According to r²SCAN+rVV10, Pnma PtSi(101) on P212121 GeF2(011) (remark: this method failed a lab check: work of separation) has a W$_{sep}$ of 0.715 J/m2.
According to r²SCAN+rVV10, TiGe$_{2}$(111) [Fddd] with a NdTe(100) [Fm$\bar{3}$m] overlayer has a W$_{sep}$ of 1.30 J/m2, a minimum interfacial distance of 2.85 angstrom and a ΔΦ (NdTe relative to TiGe$_{2}$) of -1.49 eV.